| crystal | space group | theory | remark | result |
|---|---|---|---|---|
| orthorhombic Au1 Fe1 S4 Sr2 | Pccm, No. 49 | r2SCAN meta-GGA | - | net magnetic moment 0.00 μB per formula unit |
| orthorhombic B4 Fe4 La2 Rh1 | Fmmm, No. 69 | mBEEF | another spin order may be lower | net magnetic moment 3.47 μB/formula unit |
| CaMg4Hg | Cmcm | r2SCAN meta-GGA | - | total magnetic moment 0.00 μB per formula unit |
| monoclinic Cu4 F18 Mn5 | P2₁/c, No. 14 | r2SCAN meta-GGA | the magnetic order is undecided | net magnetic moment 21.00 μB per formula unit |
| rhombohedral Al3 Fe1 Nb1 Sc1 | R3̄m, No. 166 | r2SCAN meta-GGA | - | magnetic moment 2.11 μB per formula unit |
| orthorhombic Fe1 Hf2 Nb1 | Imm2, No. 44 | r2SCAN meta-GGA | - | net moment 0.00 μB per formula unit |
| PdNi2 | Immm | r2SCAN meta-GGA | - | magnetic moment per formula unit 1.89 μB |
| α-PbO2-type SnO2 | Pbcn | r²SCAN+rVV10 | - | magnetic moment per formula unit 0.00 μB |
| L21 Cu₂ZrAl | - | r2SCAN meta-GGA | - | net moment 0.00 μB/formula unit |
| rhombohedral Mg1 Na1 P3 Zn3 | R3m, No. 160 | DFT (PBEsol) | - | total magnetic moment 0.00 μB/formula unit |
| Rb2LiScF6 | Fm-3m | HSE06 hybrid DFT | - | total magnetic moment 0.00 μB/formula unit |
| trigonal In2 Mg1 S4 | P3̄m1, No. 164 | r²SCAN+rVV10 | - | magnetic moment 0.00 μB per formula unit |
| MgTeO3 | P21/c | DFT (PBE) | - | magnetic moment 0.00 μB per formula unit |
| monoclinic Ga2 Mn1 Rh3 | P2/m, No. 10 | r2SCAN meta-GGA | another spin order may be lower | net magnetic moment 4.66 μB per formula unit |
| LiNbB3 | R-3m | r2SCAN meta-GGA | - | total magnetic moment 0.00 μB per formula unit |
| rhombohedral As1 Cu3 Ga4 Se6 | R3, No. 146 | r2SCAN meta-GGA | - | net moment per formula unit 0.00 μB |